Compound	Space group	Theory	Result
Al3 B6 Be1 H3 O16	R3m, rhombohedral	r2SCAN	unit cell volume (hexagonal axes) 604.6 Å³; number of formula units Z 3
Zn23N16	P1	r2SCAN	unit cell volume 454.0 Å³; number of atoms in the cell 39
Al2 Ga1 In2 P5	I-4m2, tetragonal	GFN1-xTB (tight binding)	unit cell volume 468.4 Å³; number of atoms in the cell 20; volume per atom 23.42 Å³
La2 O1 Sc2 Si2	I4/mmm, tetragonal	r2SCAN	unit cell volume 303.2 Å³; number of atoms in the cell 14; volume per atom 21.66 Å³
In1 Na1 Se2	I-42d, tetragonal	r²SCAN+rVV10	unit cell volume 470.2 Å³; number of atoms in the cell 16; volume per atom 29.39 Å³
Al3 N2 P1	P3m1, trigonal	HSE06	unit cell volume 158.5 Å³; number of formula units Z 2; volume per atom 13.21 Å³
praseodymium aluminate (PrAlO3)	R-3c, rhombohedral	r2SCAN	volume of the unit cell (hexagonal axes, 30 atoms) 322.5 Å³; volume per atom 10.75 Å³
Al2 As5 In3	I-4m2, tetragonal	MACE-MPA-0+D3(BJ) (machine-learned potential)	conventional cell volume (20 atoms) 521.9 Å³
Hg8 Se1 Te7	Pmm2, orthorhombic	PET-OMAD-S (machine-learned potential)	unit cell volume 542.2 Å³; number of atoms in the cell 16; volume per atom 33.89 Å³
Hf3Co6B3SiGe2	Fmm2	HSE06	unit cell volume (Z = 4) 706.9 Å³
Ti4N3	P2/c	r2SCAN	unit-cell volume (Z = 2) 151.3 Å³
Ca1 Cl3 N3 Sr3 Zn2	Cm, monoclinic	r2SCAN	conventional cell volume 468.7 Å³; number of atoms in the cell 24
Al4Sb3As	P-43m	HSE06+D3	cell volume 212.4 Å³; number of formula units Z 1
HfO2	P4/nmm	HSE06	unit cell volume 61.44 Å³; number of formula units Z 2
Au1 Lu2 Zn1	Fm-3m, cubic	r2SCAN	cell volume (Z = 4) 338.4 Å³
Hf1 S3 Se1 Ta1	P3m1, trigonal	r²SCAN+rVV10	conventional cell volume (6 atoms) 129.2 Å³
Al2 Ni1 Rh1	P3m1, trigonal	r2SCAN	volume of the conventional unit cell (4 atoms) 54.12 Å³; volume per atom 13.53 Å³
F3 Li2 Na1	Immm, orthorhombic	SevenNet-l3i5 (machine-learned potential)	unit-cell volume (Z = 2) 121.2 Å³
Al2 As4 Ga3 P1	R3m, rhombohedral	GFN1-xTB (tight binding)	volume of the conventional unit cell (hexagonal axes, 30 atoms) 681.9 Å³
Al4 Ti1	I4/m, tetragonal	r²SCAN+D3(BJ)-ATM+SOC	conventional cell volume 156.6 Å³; number of formula units Z 2
LiPdH	I41md	PBEsol	unit cell volume (12 atoms) 120.0 Å³; volume per atom 10.00 Å³
In1 O3 V1	R-3, rhombohedral	PBEsol	conventional cell volume (hexagonal axes) 339.2 Å³; number of atoms in the cell 30
F2 H1 Na3	P-3m1, trigonal	HSE06	conventional cell volume 77.14 Å³; number of atoms in the cell 6
sodium metasilicate (Na2SiO3)	Cmc21, orthorhombic	PBE	volume of the conventional unit cell (24 atoms) 319.1 Å³